Formula; Space group; System; Functional; Remark; Result
orthorhombic CsS(011)/tetragonal AlGaAs2(100) [zincblende (110)] interface; -; -; r2SCAN+rVV10 with HSE06 band edges; -; "valence offset (film less substrate) -0.209 eV; conduction offset (film less substrate) 0.744 eV"
NbPt; P2/m; on the lattice of NbRh; r2SCAN; -; density of states within about 0.2 eV of the Fermi level 0.582 states/eV per atom
Ce2FS3; Ibam, #72; -; r2SCAN; -; calculated whole band gap of the insulating spin 1.67 eV
La3MoC3; Cmcm; -; r2SCAN; metallic, and in good metals electrons carry most of the heat; "bulk over shear modulus 2.14; longitudinal sound speed 4.79 km/s; transverse sound speed 2.57 km/s; mean sound speed 2.87 km/s; Debye temperature 314 K; minimum lattice thermal conductivity 0.75 W/(m K)"
Al2CMg4N6; R-3m, #166; temperature: 300; Boltzmann equation in PET-MAD, on a structure that the potential relaxed and DFT didn't; -; "share of the lattice thermal conductivity that is tunnelling between modes at 300 K by the Boltzmann equation in a learned potential 6.54 %; share of the heat-carrying phonons' scattering that is by four-phonon collisions at 300 K by the Boltzmann equation in a learned potential 13.3 %; free path beyond which half of the heat is carried at 300 K by the Boltzmann equation in a learned potential 9.4 nm; lattice thermal conductivity along a at 300 K by the Boltzmann equation in a learned potential 9.33 W/(m K); lattice thermal conductivity along b at 300 K by the Boltzmann equation in a learned potential 9.33 W/(m K); lattice thermal conductivity along c at 300 K by the Boltzmann equation in a learned potential 5.20 W/(m K)"
C14 Be2W; P6_3/mmc, #194; (10-10) facet, terminated by 2 Be over 2 Be and W2Be; r2SCAN; -; work function 4.87 eV
FeNi5Pd6; P2/m; -; r2SCAN; -; "resistivity times mean free path along worst axis 10.5 ×10⁻¹⁶ Ω m²; spin polarisation of current 65 %"
CoNi2Pt3; Cmmm, #65; -; PBEsol; without LO-TO splitting; highest zone-center phonon frequency 256 cm⁻¹
BF5In2; Cm, #8; -; r2SCAN+rVV10 and r2SCAN; signs depend on the cell's orientation; "piezoelectric stress coefficient (e11) 0.06 C/m²; piezoelectric stress coefficient (e12) -0.01 C/m²; piezoelectric stress coefficient (e13) 0.50 C/m²; piezoelectric stress coefficient (e15) 0.00 C/m²; piezoelectric stress coefficient (e24) 0.22 C/m²; piezoelectric stress coefficient (e26) 0.02 C/m²"
CuSiZr2; P2_1/m, #11; -; r2SCAN; -; "log moment slope with log volume 0.86; hydrostatic bulk modulus 138 GPa"
α-AlCaF5; -; -; r2SCAN; -; calculated band gap 8.21 eV
Lu2OS2; P2_1/c, #14; -; r2SCAN; -; mean electron effective mass 1.75 electron masses
ErS6Y3; R-3, #148; -; r2SCAN+rVV10; 4f levels left out; "energy above hull 36 meV/atom; density 4.11 g/cm³"
GeInMg; P-62m, #189; -; r2SCAN; -; "mean Bader charge (Mg) 1.54 e; mean Bader charge (In) 0.11 e; mean Bader charge (Ge) -1.65 e"
YMnGa4; Cmcm; -; r2SCAN; -; "mean Bader basin volume (Y) 15.9 Å³; mean Bader basin volume (Mn) 14.3 Å³; mean Bader basin volume (Ga) 19.3 Å³"
Cl4Hf; P2/c, #13; -; r2SCAN+rVV10; -; "highest phonon frequency 399 cm-1; highest longitudinal phonon frequency at gamma 399 cm-1; mean phonon frequency 174 cm-1; Debye temperature of the mean phonon frequency 333 K; widest phonon gap 56 cm-1; zero point energy 32.3 meV/atom"
Ga2In3Sb5; R3m, #160; -; PBEsol; without LO-TO splitting; highest zone-center phonon frequency 210 cm⁻¹
YNiB4; Cmmm; -; r2SCAN; -; volume 9.6 Å³ per atom
Cs3CaCd2Br9; P-3m1; -; r2SCAN; -; r2SCAN gap without the coupling 2.66 eV
GeIn2S4; Pnma, #62; -; HSE06 + spin-orbit coupling; -; undoped conductivity over relaxation time (900 K) 0.0016 ×10¹⁸ per Ω m s
Li3Ga7Ge6N16; P63; C on N's site; the study of a defect (r2SCAN, against HSE06's band edges, with one trapped carrier's self-interaction removed); -; defect's formation energy in mid-gap, under the growth that favours it 2.04 eV
ScWN3; P21/m; Mg on Sc's site, in equilibrium with the phases into which the crystal would decompose; r2SCAN with HSE06 band edges; further charges may be stable; "formation energy with Fermi level at valence band top (charge +1) 3.56 eV; formation energy with Fermi level at valence band top (charge 0) 2.77 eV; formation energy with Fermi level at valence band top (charge -1) 3.13 eV"
H2O4S; C2/c, #15; -; r2SCAN+rVV10; -; "field gradient Vzz (H) 2.95 ×10²¹ V/m²; field gradient's asymmetry (H) 0.15; quadrupole coupling size (H) 0.204 MHz; highest NQR line (H) 0.160 MHz; field gradient Vzz (S) -5.40 ×10²¹ V/m²; field gradient's asymmetry (S) 0.63"
Ag2Ba2Zn3; C2/m, #12; -; r2SCAN; -; "electrons per atom (filled shells, Ba 5p) 6.0; band centre from the Fermi level (filled shells, Ba 5p) -14.19 eV; electrons per atom (filled shells, Ag 4d) 9.9; band centre from the Fermi level (filled shells, Ag 4d) -5.01 eV; electrons per atom (filled shells, Zn 3d) 10; band centre from the Fermi level (filled shells, Zn 3d) -7.46 eV"
AlFeIrTa; F-43m, #216; -; mBEEF; -; volume 13.8 Å³ per atom
C18H10FeN6Ni; Pnnm, #58; -; HSE06; -; calculated layer band gap 3.08 eV
calcium ferrite-type Al2CaO4; Pnma, #62; hole carriers; r2SCAN + spin-orbit coupling; -; "Seebeck coefficient at 900 K (doping 1e+18 per cm³) 791 μV/K; Seebeck coefficient at 900 K (doping 1e+19 per cm³) 593 μV/K; Seebeck coefficient at 900 K (doping 1e+20 per cm³) 396 μV/K; Seebeck coefficient at 900 K (doping 1e+21 per cm³) 208 μV/K"
Cu2ZnSiSe4; Pmn21; Se vacancy, site 2a at 0 0.35 0.87, in the growth that favours it most; r2SCAN with HSE06 band edges; further charges may be stable; formation energy with Fermi level at valence band top (charge 0) 2.04 eV
Cl6Cs2CuSr; I4/mmm, #139; -; r2SCAN+rVV10; -; "energy above hull 40 meV/atom; cohesive energy 3.61 eV/atom; density 3.57 g/cm³"
AuRb2Se4V; Fddd, #70; -; r2SCAN+rVV10; -; "energy above hull 5 meV/atom; cohesive energy 3.62 eV/atom; density 5.14 g/cm³; formation energy with spin-orbit coupling -0.970 eV/atom"
Ac2SnTe; P4/mmm, #123; -; r2SCAN; -; net magnetic moment 0.00 μB per atom
Ta4WN5; P-6m2; -; r2SCAN; -; volume 10.7 Å³ per atom